Computed values

With r²SCAN, we obtain for Sc in place of Co at the interface of CoSi2(001) on Si(001), with half a plane of Co (1.69×10¹⁴ per cm²) (remark: another sort of site lies lower; the contact is strongly strained; a lone dopant may differ; an idealized interface; this method failed its lab check) an E<sub>seg</sub> (relative to bulk CoSi<sub>2</sub>) of -2.65 eV.

With r²SCAN, we obtain for La<sub>2</sub>Ni<sub>4</sub>PdGe<sub>3</sub> [P-4m2] a mean Bader effective charge Q<sub>B</sub> of La of 1.56 e, a mean Bader effective charge Q<sub>B</sub> of Ni of -0.34 e, a mean Bader effective charge Q<sub>B</sub> of Pd of -0.59 e and a mean Bader effective charge Q<sub>B</sub> of Ge of -0.39 e.

With r2SCAN+SOC, we obtain for CsReO<sub>2</sub>Cl<sub>4</sub> [P2<sub>1</sub>/c] a valence-band spin-splitting energy of 0.00 meV, a linear-in-k valence-band spin-splitting parameter of 0.00 eV Å, a spin-orbit-induced spin splitting in the conduction band of 0.00 meV and a conduction band spin splitting parameter α<sub>c</sub> of 0.00 eV Å.

With r2SCAN+rVV10 with HSE06 band edges, we obtain for the orthorhombic NbB(111)/rhombohedral LiTaO<sub>3</sub>(11-20) interface (remark: this method failed a lab check: a barrier's change between two metals on one substrate) a Schottky barrier to the conduction band of 1.46 eV and a Schottky barrier to the valence band of 3.79 eV.

With r2SCAN+rVV10, we obtain for cubic La<sub>2</sub>O<sub>3</sub>(110) covered by cubic ZrIr<sub>3</sub>(110) (remark: this method failed a lab check: work of separation) a work of separation W<sub>sep</sub> of 2.19 J m⁻².

With r2SCAN+rVV10, we obtain for Ca2InBiAs [P21/m] a single-crystal elastic constant C44 of 27.6 GPa, a single-crystal elastic constant C55 of 23.8 GPa, a single-crystal elastic constant C66 of 27.8 GPa, a single-crystal elastic constant C15 of -2.2 GPa, a single-crystal elastic constant C25 of 4.2 GPa and a single-crystal elastic constant C35 of -3.9 GPa.

With r2SCAN+U, we obtain for Sr2CoPdO6 [P-1] a single-crystal elastic constant C45 of -1.0 GPa, a single-crystal elastic constant C46 of 8.6 GPa and a single-crystal elastic constant C56 of 3.1 GPa.

With r²SCAN, we obtain for the N<sub>O</sub> defect in InGaZnO<sub>4</sub> [P2/m] (an ordered alloy) (remark: N_O(+4) may not be converged) a metastable transition level ε(+4/+3) measured from the VBM of 0.23 eV.

With r²SCAN, we obtain for GeRuS [Pmn2<sub>1</sub>] an energy above the convex hull of 0.0 meV atom⁻¹, a cohesive energy of 4.88 eV per atom and a density of 7.16 g cm⁻³.

With r²SCAN, we obtain for Li<sub>6</sub>Pb<sub>2</sub>O<sub>7</sub> [P-1] a vibrational Helmholtz energy A<sub>vib</sub> at 50 K of 64 meV atom⁻¹, a vibrational Helmholtz energy A<sub>vib</sub> at 100 K of 62 meV atom⁻¹, a vibrational Helmholtz energy A<sub>vib</sub> at 200 K of 53 meV atom⁻¹, a vibrational Helmholtz energy A<sub>vib</sub> at 298 K of 37 meV atom⁻¹, a vibrational Helmholtz energy A<sub>vib</sub> at 600 K of -49 meV atom⁻¹ and a vibrational Helmholtz energy A<sub>vib</sub> at 1000 K of -220 meV atom⁻¹.

Calculations on KAgInBr6 [P312] with r2SCAN+rVV10 yield a theoretical band gap of the insulating spin channel of 2.65 eV.

Calculations on Ca<sub>8</sub>Pd<sub>2</sub>Ga [Cm] with r²SCAN yield a mean atomic volume of 30.9 Å^3/atom.

Calculations on CaAgF5 [P-1] with r²SCAN yield an effective mass of electrons (12° from the normal to the a–c plane) of 5.7 m_0 and an electron effective mass along a direction 20° from [100] of 15 m_0.

Calculations on PbC<sub>4</sub>NH<sub>5</sub>S<sub>2</sub> [P-1] with HSE yield a theoretical E<sub>g</sub>^dir of 3.15 eV, a bandgap calculated with spin–orbit coupling (SOC) of 2.65 eV and a theoretical SOC-corrected minimum direct gap of 2.80 eV.

Calculations on VFeSb [F-43m] (no spin) with r²SCAN yield a theoretical E<sub>g</sub> of 0.60 eV.

Calculations on SrGa2O4 [P63] with HSE yield a theoretical E<sub>g</sub> of 4.69 eV. Measurements on SrGa2O4 (phase not stated) find an optical gap of 4.7 eV (optical absorption).